Computed values

InGa3P3As (Amm2, no. 38), -0.5% uniaxial strain along [001] by PBEsol → E_strained − E_unstrained 0.137 meV per atom, uniaxial tensile stress (negative in compression) -0.397 GPa
cadmium zinc sulfide Cd4ZnS5 (I-4m2, no. 119), -2.4% biaxial strain in the (001) plane, other dimensions held by LDA → E_strained − E_unstrained 13.45 meV per atom, average of the two in-plane principal stresses (tension taken as positive) -3.962 GPa
L12 Pd3Sn (Pm-3m, no. 221), -1.5% biaxial strain in the (111) plane by LDA → E_strained − E_unstrained 7.687 meV per atom, average of the two in-plane principal stresses (tension taken as positive) -5.513 GPa
magnesium lanthanum mercury phosphide Mg2LaHgP3 (P6_3/mmc, no. 194), +2.4% uniaxial strain along [11-20], other dimensions held by PBEsol → E_strained − E_unstrained 4.863 meV per atom, uniaxial tensile stress (negative in compression) 2.880 GPa
WTe2 (R3m), +1.5% biaxial strain in the (0001) plane by LDA → E_strained − E_unstrained 5.304 meV per atom, average of the two in-plane principal stresses (tension taken as positive) 2.348 GPa
magnesium cadmium sulfide MgCd2S3 (P3m1, no. 156), -2% biaxial strain in the (0001) plane by r2SCAN → E_strained − E_unstrained 5.855 meV per atom, average of the two in-plane principal stresses (tension taken as positive) -1.944 GPa
silver arsenide Ag3As11 (Cm, no. 8), +1% biaxial strain in the (001) plane by PBEsol → E_strained − E_unstrained 1.088 meV per atom
SrTlO6I (P312, no. 149), -2% uniaxial strain along [1-100] by SOGGA11 → E_strained − E_unstrained 2.187 meV per atom, uniaxial tensile stress (negative in compression) -1.921 GPa
cesium titanium selenide Cs2TiSe3 (Cmcm, no. 63), +2% biaxial strain in the (010) plane, other dimensions held by r2SCAN → E_strained − E_unstrained 4.481 meV per atom, average of the two in-plane principal stresses (tension taken as positive) 0.967 GPa
CdI2-type tin diselenide, -1.5% biaxial strain in the (0001) plane by rev-vdW-DF2 → E_strained − E_unstrained 4.177 meV per atom, average of the two in-plane principal stresses (tension taken as positive) -1.723 GPa
Sr2Cu2O5 (Pbam), +2.4% uniaxial strain along [100] by HSEsol → E_strained − E_unstrained 2.936 meV per atom, uniaxial tensile stress (negative in compression) 3.236 GPa
stannite Cu2HgSnTe4, +0.75% shear strain between [110] and [001] by MACE-MPA-0 (machine-learned potential) → E_strained − E_unstrained 0.119 meV per atom, shear stress component 0.161 GPa
Al2BP3 (Imm2), +2.25% biaxial strain in the (001) plane by SOGGA11 → E_strained − E_unstrained 8.544 meV per atom, average of the two in-plane principal stresses (tension taken as positive) 3.500 GPa
cinnabar (mercury sulfide), +1.5% shear strain between [0001] and [1-100] by LDA → E_strained − E_unstrained 0.495 meV per atom, shear stress component 0.505 GPa
LN-type zinc metastannate, +1.2% uniaxial strain along [1-100] by PET-OMat-S (machine-learned potential) → E_strained − E_unstrained 1.061 meV per atom, uniaxial tensile stress (negative in compression) 2.424 GPa
alpha-magnesium sesquicarbide, +1% biaxial strain in the (001) plane by rSCAN → E_strained − E_unstrained 1.453 meV per atom, average of the two in-plane principal stresses (tension taken as positive) 2.137 GPa